Simulation summary

* tetragonal chromium tetraboride (P4_2/mnm): r2SCAN unit cell volume 69.30 Å³, number of formula units Z 2, volume per atom 6.930 Å³
* orthorhombic TaNF2 (Cmcm): r²SCAN+rVV10 unit cell volume 210.1 Å³, number of formula units Z 4, volume per atom 13.13 Å³
* orthorhombic copper beryllium arsenide (CuBe4As3) (Ibca): r2SCAN unit cell volume (Z = 8) 936.3 Å³
* ScGeSi (Cmcm): r²SCAN+rVV10 unit cell volume 208.8 Å³, number of atoms in the cell 12, volume per atom 17.40 Å³
* monoclinic V3Si4O10F2 (C2/m): r²SCAN+rVV10 unit cell volume (38 atoms) 452.2 Å³, volume per atom 11.90 Å³
* cubic Cs-K compound CsK3 (Fm-3m): SCAN unit cell volume 1352 Å³, number of formula units Z 4, volume per atom 84.51 Å³
* Cu3Au-type TaIr3: MACE-MPA-0 (machine-learned potential) unit cell volume 60.46 Å³, number of atoms in the cell 4
* trigonal barium zincate (P3_121): r2SCAN unit cell volume (12 atoms) 201.8 Å³
* tetragonal scandium zirconium phosphide (ScZrP2) (P4/mmm): r2SCAN unit cell volume 74.34 Å³, number of atoms in the cell 4, volume per atom 18.59 Å³
* Zr2InSe4 (P2/m): PBEsol unit cell volume (Z = 1) 189.0 Å³
* tetragonal barium scandium oxide (Ba2Sc2O5) (P4/mmm): r2SCAN unit cell volume (Z = 1) 141.2 Å³
* La5Ru (C2/m): r2SCAN unit cell volume 397.9 Å³, number of formula units Z 2
* cubic tantalum cobalt boride (Ta2Co6B) (Fm-3m): MACE-MPA-0 (machine-learned potential) unit cell volume 409.1 Å³, number of atoms in the cell 36
* tetragonal Re-Al-Sn compound ReAlSn (I4mm): PET-OMat-S (machine-learned potential) unit cell volume (Z = 2) 100.6 Å³
* monoclinic barium manganese oxide (BaMn3O6) (C2/m): r2SCAN unit cell volume 459.6 Å³, number of atoms in the cell 40
* monoclinic ordered Sn0.5Si0.5O2 (P2_1): PBEsol unit cell volume 176.3 Å³, number of atoms in the cell 12